Computed values

Formula & Symmetry & Theory & Result \\
\hline
monoclinic Co₃Ni₂Si₁₀ & C2/m, monoclinic & DFT (LDA) & cell volume V 369.0 Å³; number of formula units Z 2 \\
LaAg2Ga & Amm2 & DFT-r2SCAN & unit cell volume 350.9 Å³; number of formula units Z 4; volume per atom 21.93 Å³ \\